Simulation summary

- monoclinic ZrO2 (P21/c), C on O's site next to interstitial H: HSE06 hybrid DFT (remark: C_O–H_i(+7) may not be converged; C_O(+6) may not be converged) binding energy (positive if they attract) (Fermi level at the host's own trapped hole's level) -0.58 eV
- zinc-blende SiGe (F-43m), B on Ge's site next to P on Si's site, an ordered alloy: HSE06 hybrid DFT (remark: P_Si(+1) can rearrange into a lower defect) binding energy (positive if they attract) (Fermi level at the valence band's top) 0.23 eV, binding energy (positive if they attract) (Fermi level at mid-gap) 0.23 eV, binding energy (positive if they attract) (Fermi level at the conduction band's bottom) 0.23 eV, binding energy (positive if they attract) (between neutral defects) 1.32 eV